Simulation summary

rhombohedral titanium tungsten molybdenum carbide Ti3W2MoC6 (space group R-3m) | r2SCAN | net magnetic moment: 0.00 μB per formula unit
tetragonal YMoSbO6 (space group P-421m) | r²SCAN+rVV10 | net magnetic moment: 0.00 μB per formula unit
tetragonal manganese iridium phosphide Mn2Ir4P (space group I4/mmm) | r2SCAN | net magnetic moment: 0.00 μB per formula unit
tetragonal molybdenum arsenide Mo3As (space group P4/nmm) | r2SCAN | net magnetic moment: 0.00 μB per formula unit
corundum-type V2O3 (space group R-3c) | r²SCAN-L (remark: other calculations of this phase find no net moment) | net magnetic moment: 4.0 μB per formula unit
rhombohedral intermetallic MnRuRhGa (space group R3m) | PBEsol | net magnetic moment: 0.00 μB per formula unit
rhombohedral calcium lanthanum antimonide CaLaSb2 (space group R-3m) | r2SCAN | net magnetic moment: 0.00 μB per formula unit
trigonal CaAlSiH (space group P3m1) | r²SCAN+rVV10 | net magnetic moment: 0.00 μB per formula unit
cubic magnesium rhodium silicide MgRh2Si (space group Fm-3m) | PBEsol | net magnetic moment: 0.00 μB per formula unit
rhombohedral intermetallic Ni3Fe (space group R-3m) | PBEsol | net magnetic moment: 4.37 μB per formula unit
monoclinic intermetallic Ca2Pt2Ga (space group C2/c) | r²SCAN+rVV10 | net magnetic moment: 0.00 μB per formula unit
Th5Sn3 (space group P63/mcm) | PBE | net magnetic moment: 0.00 μB per formula unit